Calculated properties

Within r2SCAN, Na3VH6 [R-3] (remark: another spin order may be lower) is found to have a net moment of 2.0 μB/formula unit. Within PBE, Ga2Te2Se [Cc] is found to have a net moment of 0.00 μB/formula unit. Within r2SCAN, Sm2Mg5Ni2Cd [Amm2] (remark: 4f moments left out) is found to have a net moment of 0.00 μB/formula unit. pyrochlore Y2Ru2O7 was studied in PBEsol (remark: other calculations of this phase find no net moment), where its net moment equals 0.72 μB/formula unit.